Computed values

Within PBEsol, GaTaC2 (P63mc) is found to have a cell volume V of 107.1 Å³ and a number of atoms in the cell of 8.

InGaN2 (I-42d) was studied in r2SCAN+rVV10, where its cell volume V (16 atoms) equals 211.5 Å³.

Zn2CoSn (P63/mmc) was studied in SevenNet-l3i5 (machine-learned potential), where its cell volume V (8 atoms) equals 125.8 Å³ and its volume per atom equals 15.72 Å³.

monoclinic Cr2FeS2Se2 (C2/m, monoclinic) was studied in MACE-MPA-0 (machine-learned potential), where its cell volume V (Z = 2) equals 249.6 Å³ and its volume per atom equals 17.83 Å³.

orthorhombic Sn5In2Ru8Ta3BaCs (Pmm2, orthorhombic) was studied in r2SCAN+rVV10, where its cell volume V (40 atoms) equals 912.8 Å³.

Within r2SCAN, monoclinic CuCrO5As (C2/c, monoclinic) is found to have a cell volume V of 356.8 Å³ and a number of formula units Z of 4.

TiVGe2Si2 (F222) was studied in PET-MAD-S 1.6 (machine-learned potential), where its cell volume V (Z = 4) equals 338.1 Å³.

Within r2SCAN, monoclinic Pd3YSi2 (C2/m, monoclinic) is found to have a cell volume V (Z = 6) of 598.7 Å³.